Computed values

r2SCAN gives CuZn4 in Cm an EFG Vzz (Cu) of -1.83 ×10²¹ V/m², a η of the EFG at Cu of 0.94, a Cu quadrupolar coupling magnitude of 9.75 MHz and a highest Cu NQR frequency of 5.55 MHz.

r2SCAN predicts that cristobalite-type GeO2 in P41212, no. 92 (T = 300 K) has a cutoff frequency for 50% of the phonon heat transport of 59 cm^-1 and a cutoff frequency for 90% of the phonon heat transport of 180 cm^-1.

PBEsol, with HSE06's band energies gives CdP2Si in I-42d, no. 122 a μ(m*_DOS/m0)^(3/2) for electrons of 120 cm²/Vs, a weighted hole mobility μ(m*_DOS/me)^(3/2) of 92 cm²/Vs, a μh ⊥ c (tetragonal, trigonal or hexagonal) of 270 cm²/Vs, a mobility of electrons along the unique axis c of a uniaxial crystal of 380 cm²/Vs and an ambipolar mobility μa of 420.2 cm²/Vs.

r2SCAN+rVV10 gives K6OPo2 in P-3m1, no. 164 an electron effective mass in the ab plane of 0.27 m₀ and an electron effective mass me* along the c direction of 0.26 m₀.

HSE06 predicts that NiSi2(111) contact to Si(111) in the type-A epitaxial orientation, with aluminum substituted for silicon at the interface (sheet concentration of 1.95×10¹⁴ atoms/cm²) (remark: an idealized interface; the same calculation in r2SCAN failed its lab check) has a segregation energy from bulk Si of -1.75 eV, a segregation energy from bulk NiSi2 of 0.48 eV, a transfer energy from bulk Si to bulk NiSi2 of -2.23 eV and a change in n-type Schottky barrier height (doped − undoped) of 0.13 eV.

r2SCAN+rVV10 with HSE06 band edges predicts that Ba on Sb's site in BaSb2Se4 in P21/c (site 4e at 0.4 0.03 0.59, in the growth that favours it most) (remark: further charges may be stable) has a formation energy (EF = Eg/2) of -0.03 eV.

r2SCAN gives KO6TeV in P-31c, no. 163 a calculated SOC-corrected minimum direct gap of 2.05 eV.

r2SCAN+rVV10 gives Ni5AuSn6 in R-3 a near-Fermi-level density of states (DOS, window half-width ≈ 0.4 eV) of 0.448 states/eV per atom and an excess enthalpy over a mechanical mixture of P63/mmc AuSn and P63/mmc NiSn of -0.560 meV atom⁻¹.

r2SCAN predicts that AlBeLiO3 in R3m, no. 160 has a volume per atom of 7.6 A^3/atom.

r2SCAN+rVV10 gives InSbS3 in C2/m a conduction-band effective mass of 0.45 m₀.

r2SCAN gives a (01-11)-oriented surface of Co3Fe2Ga in P-3m1, no. 164 a work function φ of 4.11 eV.

HSE06 + spin-orbit coupling predicts that mobile electrons in Br6Pb2Pd in P21/c, no. 14 has a (S²σ/τ)_max at T = 300 K of 8.7 ×10¹⁰ W/(m K² s), a (S²σ/τ)_max at T = 600 K of 9.0 ×10¹⁰ W/(m K² s) and a (S²σ/τ)_max at T = 900 K of 7.3 ×10¹⁰ W/(m K² s).